| Formula | Space group | Functional | Remark | Result |
|---|---|---|---|---|
| Ga3AlO6 | Cm | PBEsol | - | unit cell volume 206.1 Å³; number of formula units Z 2 |
| Hf3Nb3Pd4Al6 | Amm2 | r²SCAN | - | unit cell volume (32 atoms) 559.5 Å³ |
| Sc4FeIn3 | P4/mmm | r2SCAN+rVV10 | - | conventional cell volume (Z = 1) 165.4 Å³; volume per atom 20.67 Å³ |
| hexagonal WC | P-6m2 | PBE | - | cell volume V (2 atoms) 21.04 Å³ |
| Ta2Mo5 | R-3m | PET-OMat-S (machine-learned potential) | - | volume of the unit cell (hexagonal axes, Z = 3) 344.3 Å³; volume per atom 16.40 Å³ |
| Al4P2AsSb | R3m | r2SCAN+D3(BJ) | - | cell volume V (hexagonal axes) 548.4 Å³; number of formula units Z 3 |
| TaNbO5 | I4mm | CHGNet 0.3.0 (machine-learned potential) | - | volume of the conventional unit cell (Z = 2) 271.5 Å³; volume per atom 19.39 Å³ |
| AlVTe2O8 | P2_1/c | vdW-DF2 | - | unit cell volume 678.7 Å³; number of atoms in the cell 48 |
| Mg8Sn3Ge | Pm-3m | PET-OMAD-S (machine-learned potential) | - | volume of the conventional unit cell 294.1 Å³; number of formula units Z 1 |
| SnSi3O8 | Fmm2 | rigid-ion Morse (force field) | - | volume of the unit cell (48 atoms) 976.8 Å³ |
| NaCuIn2Se4 | Aem2 | r²SCAN | - | cell volume 880.1 Å³; number of formula units Z 4; volume per atom 27.50 Å³ |
| Ba2LaFeO6 | Fm-3m | MACE-MPA-0 (machine-learned potential) | not the ground state | cell volume (Z = 4) 612.0 Å³ |